Mn3Pt [P63/mmc] | MACE-MPA-0 (machine-learned potential) | lowest optical phonon at the zone centre (negative if imaginary) 87.82 cm⁻¹
Mg2BeTe3 [#9] | r2SCAN meta-GGA | lowest optical phonon at the zone centre (negative if imaginary) 49.82 cm⁻¹
In6Te2S [#12] | PET-OMat-S (machine-learned potential) | lowest optical phonon at the zone centre (negative if imaginary) 19.29 cm⁻¹
In5NP3As [#44], -2% uniaxial strain parallel to [100] | DFT (PBEsol) | lowest optical phonon at the zone centre (negative if imaginary) 42.37 cm⁻¹
NaPCO [R-3] | DFT (PBEsol) | lowest optical phonon at the zone centre (negative if imaginary) 54.10 cm⁻¹ | mean electronic relative permittivity 2.913 | long-wavelength refractive index (mean over directions) 1.707 | birefringence (extraordinary less ordinary index) -0.001
BeCdSe2 [#8], (010) in-plane biaxial strain of -2.25% | DFT (PBEsol) | lowest optical phonon at the zone centre (negative if imaginary) 35.78 cm⁻¹ | mean electronic relative permittivity 7.003 | long-wavelength refractive index (mean over directions) 2.646
ordered Cd0.25Zn0.75Se0.5Te0.5 [#6], (010) in-plane biaxial strain of -2.4% | PET-MAD-S 1.6 (machine-learned potential) | lowest optical phonon at the zone centre (negative if imaginary) 39.93 cm⁻¹
alpha-selenium dioxide, (001) in-plane biaxial strain of -3% | HSE06+D3(BJ) | lowest optical phonon at the zone centre (negative if imaginary) 44.22 cm⁻¹
IrRhCuGa [#216] | DFT (PBEsol) | lowest optical phonon at the zone centre (negative if imaginary) 147.2 cm⁻¹
CsScS2 [#194], -1.5% uniaxial strain parallel to [1-100] | HISS | lowest optical phonon at the zone centre (negative if imaginary) 49.48 cm⁻¹
SiBr2Cl [#12], at a pressure of 1.5 GPa | rVV10 | lowest optical phonon at the zone centre (negative if imaginary) 31.35 cm⁻¹
LuInSe2 [#160], (0001) in-plane biaxial strain of -0.5% | DFT (PBEsol) | lowest optical phonon at the zone centre (negative if imaginary) 45.91 cm⁻¹